Simulation summary

We ran r2SCAN+U on Ba3Fe2RuO9 (barium iron ruthenium oxide) (#186) and found that its magnetic moment is 0.00 μB per atom.
We ran HSE06 on VO2 (vanadium oxide) (#63) (+0.75% equibiaxial strain in (001)) and found that its magnetic moment is 0.33 μB per atom.
When IrPdO4 (Cmmm) (+2.25% biaxial strain in the (001) plane, other dimensions held) is calculated with HSE06, the magnetic moment is 0.23 μB per atom.
When Y6CrIn2N3 (yttrium chromium indium nitride) (#12) is calculated with PBEsol+SOC, the magnetic moment is 0.36 μB per atom.
When TlCdPuCl6 (thallium cadmium plutonium chloride) (#163) is calculated with r2SCAN+rVV10, the magnetic moment is 0.56 μB per atom.
We ran r2SCANh on Zn15PdO16 (Cm) (remark: the magnetic order is undecided) and found that its magnetic moment is 0.06 μB per atom.
When TiMnRuAl intermetallic (#216) is calculated with r2SCAN, the magnetic moment is 0.00 μB per atom.
We ran r2SCAN+D4 on Bi2ZnTiO6 (P312) and found that its magnetic moment is 0.00 μB per atom.
We ran r2SCAN on FeInZrSe3 (Cmcm) and found that its magnetic moment is 0.00 μB per atom.
When NaNpO2(CO3) (#31) is calculated with r2SCAN+U, the magnetic moment is 0.25 μB per atom.
We ran r2SCAN+U on Sr2Cu(SeO3)3 (#2) and found that its magnetic moment is 0.00 μB per atom.
We ran r2SCAN on Ni6Cu5Al intermetallic (#71) and found that its magnetic moment is 0.00 μB per atom.
We ran r2SCAN on LaMnGe3 (Cmmm) and found that its magnetic moment is 0.00 μB per atom.
We ran PBEsol on Ru6Cd5P (Immm) (at 10 GPa) and found that its magnetic moment is 0.00 μB per atom.
We ran r2SCAN+rVV10 on Na2AcPuTe4 (P2/m) and found that its magnetic moment is 0.62 μB per atom.
We ran r2SCAN+U on Ba2MnRhO6 (barium manganese rhodium oxide) (#225) and found that its magnetic moment is 0.58 μB per atom.
We ran HSE06 on Sm2Ga2Te (samarium gallium telluride) (#166) (remark: 4f moments left out) and found that its magnetic moment is 0.00 μB per atom.
When MnIn2SnO6 (manganese indium tin oxide) (#146) is calculated with HSE06, the magnetic moment is 0.50 μB per atom.
When NaAsS2 (#14) is calculated with r2SCAN+rVV10, the magnetic moment is 0.00 μB per atom.
We ran r2SCAN+rVV10 on InSnSe (R-3m) and found that its magnetic moment is 0.00 μB per atom.
When FeCo6Ni5 (Immm) is calculated with r2SCAN, the magnetic moment is 1.46 μB per atom.
We ran r2SCAN+U+rVV10 on Co2O3 (cobalt oxide) (#119) and found that its magnetic moment is 0.00 μB per atom.
We ran PBEsol on Fe4Ni2InGa intermetallic (#115) (at the lattice parameters of Fe4Ni2AlGa) and found that its magnetic moment is 1.17 μB per atom.
When Mn3FeAu2C2 (manganese iron gold carbide) (#6) is calculated with PBEsol, the magnetic moment is 1.12 μB per atom.